Calculated properties

Formula	Space group	Case	Method	red–green coordinate a*	CIELAB b*	CIELAB chroma C*ab	Integrated solar absorptance A_sol of an optically flat surface [%]	Visible light transmittance of a film 10 nm thick [%]	Spectral bandwidth of optical hyperbolicity [eV]
NbK4O4	P-421c, no. 114	wavelength: 633, thickness: 10	DFT (r2SCAN)	20	7	21	82	93	0.05